Calculations on CsMnPO4 (space group Pna21) with r2SCAN+rVV10 yield a volume of the unit cell of 481.9 Å³ and a number of atoms in the cell of 28.